Calculated properties

[r2SCAN] amorphous indium-gallium-zinc-oxygen (14.3 at.% In, 14.3 at.% Ga, 14.3 at.% Zn and 57.1 at.% O) (remark: a learned potential made the glass): static dielectric constant = 12.78, high-frequency dielectric constant = 4.14
[r2SCAN] amorphous Si56Al44 oxynitride with 47% N (remark: a learned potential made the glass): static relative permittivity = 7.742
[r2SCAN] amorphous silicon boron oxynitride (Si0.93B0.07O1.13N0.557) (remark: a learned potential made the glass): static relative permittivity = 5.077
[r2SCAN] amorphous indium zinc gallium oxide (In0.42Zn0.35Ga0.23O1.325) (remark: a learned potential made the glass): static relative permittivity = 16.158
[r2SCAN] amorphous Ti60Ta40 oxide (remark: a learned potential made the glass): static relative permittivity = 23.527
[r2SCAN] amorphous La0.53Ti0.47Ox (remark: a learned potential made the glass): static relative permittivity = 23.560
[r2SCAN] amorphous Ge0.61Al0.33Ti0.06Ox (remark: a learned potential made the glass): static relative permittivity = 8.186
[r2SCAN] amorphous ZrSiOx (Zr:Si = 57:43) (remark: a learned potential made the glass): static relative permittivity = 12.297
[r2SCAN] amorphous HfSiYOx (Hf:Si:Y = 83:11:6) (remark: a learned potential made the glass): static relative permittivity = 17.150
[r2SCAN] amorphous Y0.56Hf0.27Al0.12Ta0.05Ox (remark: a learned potential made the glass): static relative permittivity = 18.058
[r2SCAN] amorphous hafnium silicon oxynitride (Hf0.62Si0.38O0.8N0.8) (remark: a learned potential made the glass): static relative permittivity = 15.1
[r2SCAN] amorphous Nb2O5 (remark: a learned potential made the glass): static dielectric constant = 28.46, high-frequency dielectric constant = 4.97